Simulation summary

According to r²SCAN+rVV10, SnSbBS₄ in P2₁, monoclinic has a heat capacity at 50 K and constant volume of 52.5 J/(mol K), a heat capacity at 100 K and constant volume of 93.1 J/(mol K), a heat capacity at 200 K and constant volume of 131.6 J/(mol K), a heat capacity at 298 K and constant volume of 148.4 J/(mol K), a heat capacity at 600 K and constant volume of 165.9 J/(mol K) and a heat capacity at 1000 K and constant volume of 170.8 J/(mol K).